DFT results

ScTa3 [P63/mmc, No. 194] by r²SCAN → unit cell volume (Z = 2) 157.4 Å³
Yb2ScSi2 [P4/mbm, No. 127] by r²SCAN → unit cell volume 222.1 Å³, number of formula units Z 2